Simulation summary

| compound | method | remark | static dielectric constant |
|---|---|---|---|
| amorphous Ta95Ba5 oxide | r²SCAN | a learned potential made the glass | 18.946 |